Formula	Symmetry	experimental value	Method	Density [g/cm³]	Energy above the convex hull of competing phases [meV per atom]	Crystal binding energy relative to isolated atoms [eV/atom]
RuP$_4$	C222$_1$, no. 20	RuP4 (r (CdP4 type), P21/c): density = 4.86 g/cm³ (298 K, X-ray density)	DFT (r2SCAN)	4.81	37	4.46